crystal & space group & theory & result \\
\hline
tetragonal Na6PbO5 & I4mm, no. 107 & HSE06 & computed lowest direct bandgap 2.74 eV; computed fundamental gap including spin–orbit effects 2.62 eV; computed smallest direct gap including spin–orbit coupling (SOC) 2.77 eV \\
RbAmTe2 & P63/mmc & HSE06 & computed lowest direct bandgap 1.07 eV \\
triclinic C12H19NO3 & P1, no. 1 & r2SCAN+rVV10 & computed lowest direct bandgap 4.58 eV \\
CuCdPu2O8 & Cmmm & HSE06 & computed lowest direct bandgap 2.29 eV \\